Computed values

* vanadium oxide VO3 (C2/m): GW (G₀W₀@r2SCAN) computed band gap 3.32 eV
* β-silicon nitride-type Si3N4(10−10)/Pt(001) interface: r2SCAN+rVV10 (remark: this method failed its lab check) work of separation 2.78 J/m², work of adhesion (at most twice the metal's surface energy) 2.78 J/m², contact angle 84 degrees
* nickel silicide NiSi (P213), on the lattice of NiGe: r2SCAN meta-GGA mean distance to the nearest neighbour 2.376 Å, mean distance from the Si site to its 13 nearest neighbours 2.684 Å
* europium gold silicide EuAu2Si2 (I4/mmm), (101)-oriented surface, outermost layer Au, subsurface Si: r2SCAN meta-GGA work function 4.85 eV
* TiV2Ir intermetallic (F-43m): SevenNet-0 (machine-learned potential) shear modulus (Hill average) 31.42 GPa, Young's modulus (Hill average) 89.83 GPa, elastic constant C11 253.9 GPa, elastic constant C12 192.3 GPa, elastic constant C44 31.83 GPa, Poisson's ratio (Hill average) 0.430
* magnesium mercury telluride MgHg2Te3 (Cmc21): r2SCAN+rVV10 and r2SCAN (remark: signs depend on the cell's orientation) piezoelectric stress coefficient (e15) -0.10 C/m², piezoelectric stress coefficient (e24) -0.11 C/m², piezoelectric stress coefficient (e31) -0.11 C/m², piezoelectric stress coefficient (e32) -0.11 C/m², piezoelectric stress coefficient (e33) 0.08 C/m²
* BaMnO3 (P-3m1): OFR2 (remark: not the ground state) largest spin moment on one atom 2.689 μB; vs observed: BaMnO3 (hexagonal, P63/mmc): ordered moment = 3 μB (for Mn, 1.8 K)
* CuTi2S4 (R-3m): HSE06 hybrid DFT sizes of the largest moments within atomic spheres (Ti) 0.81 μB
* rutile HfO2 (P42/mnm): WC bulk modulus 232 GPa; vs observed: HfO2 (PbCl2 type, Pnma): bulk modulus = 340 GPa
* CaMgGeO4 (Pnma): r2SCAN meta-GGA electron Frohlich coupling 1.87, electron polaron binding 137 meV, electron polaron mass 0.62 m_e, mean longitudinal polar phonon 71 meV
* Ti2Pt2InBi intermetallic (I-42d): r2SCAN meta-GGA isochoric specific heat at 298 K 0.175 J/(g K)
* europium aluminum americium oxide EuAl3AmO7 (Cmm2): r2SCAN meta-GGA mean Bader charge (Eu) 1.84 e, mean Bader charge (Al) 2.55 e, mean Bader charge (Am) 1.98 e, mean Bader charge (O) -1.64 e
* calcium tungsten nitride CaWN3 (C2/m): r2SCAN meta-GGA hole mass (at 2° from a) 0.94 m_e, hole mass (along b) 4.0 m_e, hole mass (at 2° from the normal to the ab plane) 13 m_e
* mercury indium oxide HgIn2O4 (Fd-3m), temperature: 300, grain: 20: Boltzmann equation in r2SCAN+rVV10 mean lattice thermal conductivity at 300 K by the Boltzmann equation in r2SCAN 4.13 W/(m K), lattice thermal conductivity in its worst direction at 300 K by the Boltzmann equation in r2SCAN 4.13 W/(m K), ratio of the best direction's lattice thermal conductivity to the worst's at 300 K by the Boltzmann equation in r2SCAN 1.00, mean width of the phonons, as a share of their frequency, at 300 K by the Boltzmann equation in r2SCAN 2.23 %, share of the lattice thermal conductivity that is tunnelling between modes at 300 K by the Boltzmann equation in r2SCAN 10.58 %, mean lattice thermal conductivity in r2SCAN with dispersion forces at 300 K in grains of 20 nm 2.58 W/(m K)
* AgIn(SeO4)2 (C2/m), (001)-oriented surface: r2SCAN meta-GGA (remark: may be polar) surface energy 0.86 J/m²
* LaSBr (P21/c): r2SCAN+rVV10 shifted to the HSE06 gap refractive index at 589 nm (nearly perpendicular to the bc plane) 2.23, refractive index at 589 nm (at 4° from c) 2.33, refractive index at 589 nm (along b) 2.34
* NiPtBi (P-3m1): r2SCAN+rVV10 states at the Fermi level 0.62 per eV per atom
* CaPt4Zn4 intermetallic (P42/nmc): r2SCAN meta-GGA states at the Fermi level per eV per atom of its element (Ca 3d) 0.29, states at the Fermi level per eV per atom of its element (Pt 5d) 0.26, states at the Fermi level per eV per atom of its element (Zn 3d) 0.009
* CoPtBe2 intermetallic (Fm-3m): r2SCAN meta-GGA mean Bader charge (Co) -0.42 e, mean Bader charge (Pt) -2.78 e, mean Bader charge (Be) 1.60 e
* magnesium palladium arsenide MgPdAs (I4/mmm), (116)-oriented surface: DFT (PBEsol) work function 4.07 eV
* Zr2Cu2GeSiAs2 (P-4m2), neutral point defect As_Cu (site 2 of 2), 32-atom cell, from the pure elements: SOGGA11 (remark: doubtful: it includes the strain energy of another functional's geometry) formation energy 2.40 eV
* Sr3Rh7Si2 (R-3m): r2SCAN meta-GGA (remark: metallic, and in good metals electrons carry most of the heat) bulk over shear modulus 2.38, longitudinal sound speed 4.78 km/s, transverse sound speed 2.48 km/s, mean sound speed 2.78 km/s, Debye temperature 315 K, minimum lattice thermal conductivity 0.79 W/(m K)
* AlTa4Te4Se4 (F-43m): r2SCAN+rVV10 volume 25.0 Å³ per atom
* wurtzite GaN, F_N-F_i: HSE06 hybrid DFT net spin moment (charge +1) 0 μB